DFT results

Compound; Space group; Method; Result
TiCr2Na2S6; No. 12; r2SCAN with spin–orbit coupling; "magnetic anisotropy constant 0.029 MJ/m³; magnetic anisotropy energy 0.019 meV per magnetic atom"
Pt2PdNi6; No. 136; r2SCAN with spin–orbit coupling; "magnetic anisotropy constant -1.58 MJ/m³; magnetic anisotropy energy -0.18 meV per magnetic atom; spin magnetisation 0.62 T"
Mn4Ti5; No. 164; r2SCAN with spin–orbit coupling; "magnetic anisotropy constant 0.12 MJ/m³; magnetic anisotropy energy 0.025 meV per magnetic atom; magnetic anisotropy field 1.0 T; magnetic hardness parameter 1.33; bound on the energy product 17 kJ/m³; spin magnetisation 0.29 T"
O3-sodium chromite; No. 166; r2SCAN with spin–orbit coupling; "magnetic anisotropy constant 0.25 MJ/m³; magnetic anisotropy energy 0.064 meV per magnetic atom"
Al2Ir2MnTi2Mg; No. 115; r2SCAN with spin–orbit coupling; "magnetic anisotropy constant 1.00 MJ/m³; magnetic anisotropy energy 0.74 meV per magnetic atom"
CoNbAs; No. 62; r2SCAN with spin–orbit coupling; "magnetic anisotropy constant 0.49 MJ/m³; magnetic anisotropy energy 0.13 meV per magnetic atom; magnetic anisotropy field 5.4 T; magnetic hardness parameter 3.46; bound on the energy product 10 kJ/m³; spin magnetisation 0.23 T"
Mn2RhS6; C2/m; r2SCAN with spin–orbit coupling; "magnetic anisotropy constant 0.15 MJ/m³; magnetic anisotropy energy 0.075 meV per magnetic atom; magnetic anisotropy field 0.97 T; magnetic hardness parameter 1.14; bound on the energy product 28 kJ/m³; spin magnetisation 0.38 T"
MnHg2Rb3Cl9; No. 164; r2SCAN with spin–orbit coupling; "magnetic anisotropy constant 0.0031 MJ/m³; magnetic anisotropy energy 0.0080 meV per magnetic atom"
PdFeTa2; No. 123; r2SCAN with spin–orbit coupling; "magnetic anisotropy constant 2.12 MJ/m³; magnetic anisotropy energy 0.81 meV per magnetic atom; magnetic anisotropy field 23 T; magnetic hardness parameter 6.90; bound on the energy product 11 kJ/m³; spin magnetisation 0.24 T"
MnOF; No. 74; r2SCAN with spin–orbit coupling; "magnetic anisotropy constant 2.47 MJ/m³; magnetic anisotropy energy 0.58 meV per magnetic atom"
La2FeSi; R3m; r2SCAN with spin–orbit coupling; "magnetic anisotropy constant -0.31 MJ/m³; magnetic anisotropy energy -0.22 meV per magnetic atom"
KFeC2O6; No. 148; r2SCAN with spin–orbit coupling; magnetic anisotropy constant 0.022 MJ/m³
VScGe; No. 139; r2SCAN with spin–orbit coupling; "magnetic anisotropy constant 0.23 MJ/m³; magnetic anisotropy energy 0.075 meV per magnetic atom"
MnGeSe3; No. 11; r2SCAN with spin–orbit coupling; "magnetic anisotropy constant 0.58 MJ/m³; magnetic hardness parameter 2.39; bound on the energy product 25 kJ/m³; spin magnetisation 0.36 T"
MnInGaBr4; P21/m; r2SCAN with spin–orbit coupling; "magnetic anisotropy constant 0.047 MJ/m³; magnetic anisotropy energy 0.065 meV per magnetic atom"
CoRhAs; P4/nmm; r2SCAN with spin–orbit coupling; "magnetic anisotropy constant 0.35 MJ/m³; magnetic anisotropy energy 0.086 meV per magnetic atom"
V4WFe5; P4/mmm; r2SCAN with spin–orbit coupling; "magnetic anisotropy constant 0.56 MJ/m³; magnetic anisotropy energy 0.050 meV per magnetic atom; magnetic anisotropy field 2.8 T; magnetic hardness parameter 1.68; bound on the energy product 50 kJ/m³; spin magnetisation 0.50 T"
Pt13Fe3; No. 38; r2SCAN with spin–orbit coupling; "magnetic anisotropy constant 1.45 MJ/m³; magnetic anisotropy energy 0.72 meV per magnetic atom; magnetic anisotropy field 4.9 T; magnetic hardness parameter 1.81; bound on the energy product 111 kJ/m³; spin magnetisation 0.75 T"
FrKMnCl4; P21/m; r2SCAN with spin–orbit coupling; magnetic anisotropy constant 0.011 MJ/m³
PdNi2Sc; No. 123; r2SCAN with spin–orbit coupling; "magnetic anisotropy constant -0.095 MJ/m³; spin magnetisation 0.12 T"
RhIn3Na3O8; No. 166; r2SCAN with spin–orbit coupling; "magnetic anisotropy constant -3.01 MJ/m³; magnetic anisotropy energy -3.6 meV per magnetic atom; spin magnetisation 0.06 T"
GaFeF6; No. 148; r2SCAN with spin–orbit coupling; "magnetic anisotropy constant 0.028 MJ/m³; magnetic anisotropy energy 0.017 meV per magnetic atom"
Ir2NiCo; No. 8; r2SCAN with spin–orbit coupling; "magnetic anisotropy constant 3.00 MJ/m³; magnetic anisotropy energy 0.94 meV per magnetic atom"
Pt2RhFe; No. 139; r2SCAN with spin–orbit coupling; "magnetic anisotropy constant 17.3 MJ/m³; magnetic anisotropy energy 6.2 meV per magnetic atom; magnetic anisotropy field 42 T; magnetic hardness parameter 4.48; bound on the energy product 216 kJ/m³; spin magnetisation 1.04 T"